DFT results

Au3Sb2 in Ibam, no. 72
functional: DFT (r2SCAN)
ε″ (interband, 0.5 eV): 91
ε″ (interband, 0.75 eV): 57
ε″ (interband, 1 eV): 48
ε″ (interband, 1.25 eV): 31
ε″ (interband, 1.5 eV): 26
ε″ (interband, 2 eV): 21

NpFe4Al8 in I4/mmm, no. 139
functional: DFT (r2SCAN)
ε″ (interband, 3 eV): 16
ε″ (interband, 5 eV): 12